Computed values

r²SCAN gives Mn6AlP4 [P-6m2] a total spin moment of 0.00 μB/formula unit.
GGA-PBE predicts that the calcium chromium silicide CaCrSi [P63/mmc] has a total spin moment of 0.00 μB/formula unit.
r²SCAN+U predicts that the lithium chromium chloride Li2CrCl4 [Cmce] (remark: the magnetic order is undecided) has a total spin moment of 4.00 μB/formula unit.
GGA-PBEsol predicts that Sc4AlB4N3 [R-3m] has a total spin moment of 0.00 μB/formula unit.